When LaSc3Co4Ge2Si2 (space group I4mm) ((001) biaxial strain, ε = -3%) is calculated with SevenNet-0 (machine-learned potential), the volume is 17 Å³/atom. When AgCuCdSiTe4 (space group I-4) is calculated with DFT (PBEsol), the energy of formation is -0.1 eV/atom. When Pd6AlIn (space group R-3m) (2 + 2 superlattice) is calculated with hybrid DFT (HSE06), the computed band gap is 0.0 eV. When PtTeS on MoSSe is calculated with HSE06 with r2SCAN's spin-orbit shift, the computed lower sheet's gap is 1.94 eV and the computed upper sheet's gap is 1.23 eV. We ran DFT (r2SCAN) on TaCrP4 (space group Cm) and found that its nearest neighbours (P–P) is 2.21 Å, its nearest neighbours (Cr–P) is 2.39 Å and its nearest neighbours (Ta–P) is 2.54 Å. When the (101) surface of Li2Sr3 (space group P42/mnm) (ending in Li over Sr) is calculated with DFT (r2SCAN), the outer atoms move out from slab middle (Li) is -0.17 Å. We ran HSE06 with spin–orbit coupling on the AlSb/ZnxMg1−xTe (x = 0.9375) interface grown on AlSb(110) and found that its hole barrier from the first layer into the second is 0.456 eV, its computed first layer's gap is 1.54 eV and its computed second layer's gap is 1.89 eV. When Ni2Mo3O8 (space group P63mc) is calculated with r2SCAN+U, with HSE06's ε∞, the highest vibration at Γ, with the longitudinal shift is 839 cm⁻¹. We ran r2SCANh on Be2Ge2AsP3 (space group C2) (remark: without LO-TO splitting) and found that its top optical phonon is 598 cm-1. We ran DFT (r2SCAN) on Mg3AuZn2 (space group Cmmm) and found that its bulk modulus is 67 GPa. When a V_Ca center in Ca3B2N4 (space group Pnnm) (position 2a, x/a = 0, y/b = 0, z/c = 0) is calculated with r2SCAN with HSE06 band edges (remark: further charges may be stable), the emission width at 300 K (electron capture at charge -1) is 0.56 eV. When the (11-22) surface of Tb7Cu3Te12 (space group P31m) is calculated with DFT (r2SCAN), the surface energy is 0.4 J/m2. We ran DFT (r2SCAN) on Fr2NaAu2 (space group C2/c) and found that its plasma frequency is 2.12 eV, its rms Fermi velocity is 4.34 ×10⁵ m/s, its resistivity times mean free path is 49.3 ×10⁻¹⁶ Ω m², its lowest plasma frequency is 1.73 eV, its highest plasma frequency is 2.43 eV and its resistivity times mean free path along best axis is 38.5 ×10⁻¹⁶ Ω m². When MnP4O11 (space group P21/c) is calculated with hybrid DFT (HSE06), the computed band gap is 5.6 eV. When NaSr4Ir12B12 (space group F222) is calculated with DFT (r2SCAN), the bulk modulus is 174 GPa. We ran DFT (r2SCAN) on a dilute Si solute in Ta3GaC2 (space group P63/mmc) (remark: it replaces Ga) and found that its heat of solution at saturation is 0.55 eV and its change of volume is -2.2 Å³ per solute atom. When BiI2Br (space group P1) is calculated with DFT (LDA), the bulk modulus is 16 GPa. When W3Te4Se2 (space group P-6m2) is calculated with r2SCAN+rVV10 shifted to the HSE06 gap, the refractive index at long wavelengths is 3.65, the electronic permittivity is 13.3, the refractive index at 589 nm is 4.33, the birefringence at long wavelengths is 0.805, the birefringence at 589 nm is 1.168 and the onset of direct absorption at 1 per μm is 1.47 eV. We ran DFT (r2SCAN) on La2Cu2O5 (space group C2/m) (T = 300 K) and found that its frequency below which heat is carried (50%) is 60 cm-1 and its frequency below which heat is carried (90%) is 207 cm-1. We ran MS-B86bl on Ge4SSeTe2 (space group Fmm2) and found that its density of states within about 0.2 eV of the Fermi level is 0.013 states/eV per atom. When CuZnAuF6 (space group C2/c) is calculated with DFT (r2SCAN), the energy above hull is 81 meV/atom, the cohesive energy is 3.31 eV/atom, the density is 6.13 g/cm³ and the formation energy with spin-orbit coupling is -1.751 eV/atom. When Sc4AsSe2 (space group Cmcm) is calculated with DFT (r2SCAN), the mean Bader basin volume (Sc) is 13.6 Å³, the mean Bader basin volume (As) is 34.1 Å³ and the mean Bader basin volume (Se) is 29.1 Å³. We ran SOGGA on Ni3AuS (space group Pm-3m) and found that its volume is 13 Å³/atom. We ran r2SCAN+D3(BJ) on scheelite CaWO4 (+1% [001] uniaxial strain) and found that its computed smallest direct gap is 4.611 eV.